DFT results

orthorhombic ZrMnFe (Imma, #74) | r²SCAN | cell volume V: 184.0 Å³ | number of atoms in the cell: 12